1. tetragonal NbP(103)/hexagonal CdSe(10-10) junction: r²SCAN+rVV10 shortest distance across 2.46 Å, interface dipole 0.04 eV